crystal	space group	case	functional	remark	result	measured
FeNi$_{5}$Cu$_{2}$ intermetallic	I4/mmm	-	DFT-r2SCAN	-	real part of the dielectric function at 633 nm -16; imaginary permittivity ε″ at 633 nm 26	-
ZrMoNi2Ge4	P4mm	-	r2SCAN+rVV10	-	DOS within ~0.2 eV of E$_{F}$ 0.480 states/eV per atom; spin polarisation near the Fermi level -35.23 %; maximum spin magnetic moment on a single atom 0.385 μ_B	-
largely disordered ScSr on Al$_{2}$O$_{3}$, with 7 O/nm² at the interface	-	-	r2SCAN with HSE06 band edges	a learned potential made the glass; doubtful	p-type Schottky barrier height 5.285 eV	-
CoPd$_{3}$ intermetallic	R$\bar{3}$m	(11$\bar{2}$0) slab, 5.4 Å thick film	MEAM (force field)	-	surface formation energy 1.87 J/m²	-
hexagonal CdS	-	-	r2SCAN+rVV10	-	phonon cutoff frequency 302 cm-1; average phonon frequency 175 cm-1; first-moment Debye temperature 336 K; largest phonon band gap 86 cm-1; vibrational zero-point energy 32.6 meV/atom; c$_{v}$ at 298 K 0.320 J/(g K)	Debye temperature = 219 K
LaNiPdSbAs	P4/nmm	-	DFT-r2SCAN	-	average net Bader charge per La atom 1.59 e; average net Bader charge per Ni atom -0.16 e; average net Bader charge per Pd atom -0.57 e; average net Bader charge per Sb atom -0.26 e; average net Bader charge per As atom -0.60 e	-
double half-Heusler Ti$_{2}$Ni$_{2}$InSb	-	at T = 300 K	DFT-r2SCAN	-	median mean free path of heat-carrying phonons 99 nm; median group speed of heat-conducting phonon modes 2.9 km s⁻¹; κ-weighted median phonon relaxation time 31 ps	-
Rh$_{2}$WGa intermetallic	P4/mmm	-	DFT-r2SCAN	-	partial DOS of Rh 4d states at E$_{F}$ per eV and Rh atom 0.31; partial DOS of W 5d states at E$_{F}$ per eV and W atom 0.57; partial DOS of Ga 4s states at E$_{F}$ per eV and Ga atom 0.013; partial DOS of Ga 4p states at E$_{F}$ per eV and Ga atom 0.076	-
Sr$_{2}$Ge$_{2}$Si	P4$_{2}$/mcm	-	DFT-r2SCAN	-	magnetization M 0.00 μB per atom	-
orthorhombic Sr$_{2}$Si	-	P substituting for Si	DFT-HSE06	further charges may be stable	(0/+1) defect level above the top of the valence band 0.82 eV; (0/+1) defect level below the bottom of the conduction band 0.00 eV	-
Ca$_{3}$Au$_{3}$In intermetallic	C2/m	-	DFT-r2SCAN	-	enthalpy of formation -0.76 eV per atom	-
Mg$_{6}$Ga$_{5}$Sn intermetallic	Immm	-	DFT-r2SCAN	-	resistivity–mean free path product along the worst axis 9.84 ×10⁻¹⁶ Ω m²	-